{"compound": "ZnCoLa2N", "space_group": "P4/mmm", "method": "r²SCAN", "unscreened intraband plasma energy [eV]": 3.98, "unscreened plasma energy (minimum over polarisation directions) [eV]": 3.74, "lowest-energy plasmon [eV]": 10.56, "−ε1/ε2 at 633 nm": 0.21, "absorptance averaged over the solar spectrum in the opaque limit [%]": 42, "VLT (10 nm film) [%]": 29}
{"compound": "C15 Cr2Nb", "space_group": "Fd-3m", "method": "r²SCAN", "unscreened intraband plasma energy [eV]": 4.04, "lowest-energy plasmon [eV]": 10.47, "absorptance averaged over the solar spectrum in the opaque limit [%]": 38, "VLT (10 nm film) [%]": 8, "average interband dielectric loss factor ε″ over the 800–2500 nm band": 37}
{"compound": "LaPt2Al9", "space_group": "I41/amd", "method": "r²SCAN", "unscreened intraband plasma energy [eV]": 3.42, "unscreened plasma energy (minimum over polarisation directions) [eV]": 2.52, "lowest-energy plasmon [eV]": 15.84, "−ε1/ε2 at 633 nm": 0.25, "absorptance averaged over the solar spectrum in the opaque limit [%]": 33, "VLT (10 nm film) [%]": 16}
{"compound": "SnNi9V2", "space_group": "P4/mmm", "method": "r²SCAN", "unscreened intraband plasma energy [eV]": 2.38, "unscreened plasma energy (minimum over polarisation directions) [eV]": 1.65, "lowest-energy plasmon [eV]": 14.28, "−ε1/ε2 at 633 nm": 0.30, "absorptance averaged over the solar spectrum in the opaque limit [%]": 33, "VLT (10 nm film) [%]": 13}
{"compound": "SnZr6Te", "space_group": "Pm-3", "method": "r²SCAN", "unscreened intraband plasma energy [eV]": 3.80, "lowest-energy plasmon [eV]": 17.35, "−ε1/ε2 at 633 nm": 0.18, "absorptance averaged over the solar spectrum in the opaque limit [%]": 39, "VLT (10 nm film) [%]": 24, "average interband dielectric loss factor ε″ over the 800–2500 nm band": 40}
{"compound": "CaRu2Ga2C", "space_group": "P4/mmm", "method": "r²SCAN", "unscreened intraband plasma energy [eV]": 3.54, "lowest-energy plasmon [eV]": 15.14, "−ε1/ε2 at 633 nm": 0.05, "absorptance averaged over the solar spectrum in the opaque limit [%]": 47, "VLT (10 nm film) [%]": 30, "spectral width of the indefinite-permittivity range [eV]": 0.00}
{"compound": "Y6As2PSe3", "space_group": "C2/m", "method": "r²SCAN", "unscreened intraband plasma energy [eV]": 4.06, "unscreened plasma energy (minimum over polarisation directions) [eV]": 3.54, "lowest-energy plasmon [eV]": 1.74, "transparency bandwidth above the plasmon resonance [eV]": 0.39, "absorptance averaged over the solar spectrum in the opaque limit [%]": 54, "VLT (10 nm film) [%]": 77}
{"compound": "PbPd5Sb", "space_group": "P4/mmm", "method": "r²SCAN", "unscreened intraband plasma energy [eV]": 4.26, "unscreened plasma energy (minimum over polarisation directions) [eV]": 4.07, "−ε1/ε2 at 633 nm": 0.55, "absorptance averaged over the solar spectrum in the opaque limit [%]": 37, "VLT (10 nm film) [%]": 25, "spectral width of the indefinite-permittivity range [eV]": 0.00}